DFT results

formula, space group, functional, remark, result, observed
amorphous Co0.63Nb0.2Ta0.1Fe0.07 alloy, -, DFT-r2SCAN, a learned potential made the glass; some cells are partly ordered, dens. 9.95 g cm⁻³, -
orthorhombic LiBO2 (lithium metaborate), Cmc21, DFT-r2SCAN, -, mass per unit volume 2.17 g cm⁻³; E_hull (compound itself excluded from the hull) 21 meV per atom; cohesive energy of the solid 5.90 eV per atom, LiBO2 (P21/c): density = 2.223 g/cm³ (298 K)
triclinic GeNbSbO5, P1, r2SCAN+rVV10, -, mass per unit volume 5.81 g cm⁻³, -
rhombohedral Pd3Se2, R32, r2SCAN+rVV10, -, mass per unit volume 8.52 g cm⁻³; E_hull (compound itself excluded from the hull) 26 meV per atom; cohesive energy of the solid 4.05 eV per atom; N(EF) 0.37 per eV per atom, -